DFT results

formula & space group & system & functional & r2SCAN+U BTE 4ph share of heat-carrying phonon scattering at room temperature [%] & MFP above which phonons contribute half of κ$_{L}$ at room temperature from the Boltzmann transport equation with r²SCAN+U [nm] \\
\hline
monoclinic TbBiV$_{2}$W$_{2}$O$_{12}$ & Pc, no. 7 & temperature: 300 & r2SCAN+U & 8.0 & 54.1 \\